Simulation summary

DFT (r2SCAN) run on CoScTe (space group F-43m) finished: nearest neighbours (Co–Sc) = 2.61 Å, nearest neighbours (Co–Te) = 2.61 Å
r2SCAN+U+rVV10 run on PbCu2O4 (space group I41/a), (211) surface finished: surface energy = 1.3 J/m2